Computed values

orthorhombic Mn<sub>5</sub>Ga<sub>3</sub>Pb<sub>2</sub> [Cmcm] was studied in PBE, where its unit cell volume (Z = 4) equals 679.6 Å³.
Within r2SCAN+rVV10, cubic MgAuSb [F-43m] is found to have a cell volume of 268.6 Å³ and a number of atoms in the cell of 12.
Within HSE06, monoclinic Ta<sub>2</sub>CuPdAl<sub>2</sub> [C2/m] is found to have a cell volume V (12 atoms) of 179.6 Å³ and a volume per atom of 14.97 Å³.
Within r2SCAN, Y4Ag3Al [P4/mmm] is found to have a volume of the unit cell of 190.3 Å³ and a number of formula units Z of 1.
Within MACE-MPA-0 (machine-learned potential), Sr2HfNbO6 [P4/mmm] is found to have a unit cell volume (10 atoms) of 139.3 Å³.
monoclinic Sr<sub>2</sub>Ga<sub>3</sub>Al [Cm] was studied in N12, where its unit-cell volume equals 272.6 Å³, its number of atoms in the cell equals 12 and its volume per atom equals 22.71 Å³.
Within r2SCAN, TlAsTeO6 [P312] is found to have a volume of the unit cell of 139.5 Å³, a number of atoms in the cell of 9 and a volume per atom of 15.50 Å³.
hexagonal NbC [P-62m] was studied in HSE12, where its cell volume V (Z = 3) equals 71.58 Å³ and its volume per atom equals 11.93 Å³.